At the r²SCAN level, LaPd₄Ag₂ in #139 shows an energy above hull of 43 meV/atom, a cohesive energy of 4.19 eV/atom, a states at Fermi level of 0.41 per eV per atom, an unenhanced Sommerfeld coefficient of 6.72 mJ/(mol K²) and a density of 10.15 g/cm³. At the r²SCAN level, VFe₄Al₃ in #123 shows an energy above hull of 73 meV/atom, a cohesive energy of 4.45 eV/atom, a states at Fermi level of 0.43 per eV per atom, an unenhanced Sommerfeld coefficient of 8.00 mJ/(mol K²) and a density of 6.18 g/cm³. According to r²SCAN, BaMgSi₂ in #62 has an energy above hull of 8 meV/atom, a cohesive energy of 3.69 eV/atom, a states at Fermi level of 0.18 per eV per atom, an unenhanced Sommerfeld coefficient of 1.72 mJ/(mol K²) and a density of 3.67 g/cm³. According to r²SCAN, CaGaAs in #62 has an energy above hull of 22 meV/atom, a cohesive energy of 3.53 eV/atom, a states at Fermi level of 0.08 per eV per atom, an unenhanced Sommerfeld coefficient of 0.54 mJ/(mol K²) and a density of 4.38 g/cm³.